Calculated properties

DFT (PBEsol) predicts that K2TaBiSe6 (space group #146) (remark: doubtful: the cells may differ in a second way, such as a distortion that only some of them made, so their differences needn't come from the stated change) has a conventional cell volume (hexagonal axes) of 862.5 Å³, a number of atoms in the cell of 30 and a volume per atom of 28.75 Å³.
PET-OMAD-S (machine-learned potential) predicts that Na3LiAl4C4 (space group #187) has a unit cell volume of 178.1 Å³ and a number of atoms in the cell of 12.
DFT (PBEsol) gives B4PAs2Sb (space group #25) a cell volume V of 111.9 Å³ and a number of formula units Z of 1.
DFT (r2SCAN) predicts that La2Mg16Bi (space group R3m) has a unit-cell volume (hexagonal axes) of 1424 Å³, a number of atoms in the cell of 57 and a volume per atom of 24.99 Å³.
SevenNet-l3i5+D3(BJ) (machine-learned potential) predicts that H3OI (space group R3m) (remark: doubtful: it relaxed to a cell whose proportions differ from the given one's by over 8%) has a conventional cell volume (hexagonal axes) of 247.7 Å³ and a number of atoms in the cell of 15.
SG4 predicts that Mo3PtB4 (space group #47) has a conventional cell volume of 82.00 Å³, a number of atoms in the cell of 8 and a volume per atom of 10.25 Å³.
r²SCANh gives Ag32N15S8O16F (space group #1) a volume of the unit cell (72 atoms) of 1104 Å³ and a volume per atom of 15.34 Å³.
DFT (PBE) predicts that Ca2ScNbO6 (space group #87) has a volume of the conventional unit cell of 252.4 Å³ and a number of atoms in the cell of 20.